| crystal | symmetry | theory | remark | magnetic moment per formula unit [μB] |
|---|---|---|---|---|
| rhombohedral Ba2SrWO6 | R3 | r²SCAN | - | 0.00 |
| KNbOI4 | C2 | HSE | - | 0.00 |
| tetragonal NaLaFeO4 | I4mm | r2SCAN+U | - | 4.00 |
| cubic Cs2LiYH6 | Fm-3m | r2SCAN+rVV10 | - | 0.00 |
| tetragonal Co5Pd | P4/mmm | r2SCAN+SOC | - | 9.55 |
| tetragonal PuSe2 (plutonium diselenide) | P4/nmm | GGA-PBEsol | - | 4.95 |
| orthorhombic ScMn2B6 | Immm | BLYP | other calculations of this phase find no net moment | 1.26 |
| monoclinic LiMnP2O7 | P2_1 | r2SCAN+U | - | 4.00 |
| orthorhombic HfIrPtNi | Pmmm | r²SCAN | - | 0.65 |
| Tl6MnCl8 | Fm-3m | r2SCAN+U+rVV10 | - | 5.00 |
| MoGaO3 | P21/m | HSE | not the ground state | 3.0 |
| cubic TmHfNi4 | F-43m | r²SCAN | 4f moments left out | 0.00 |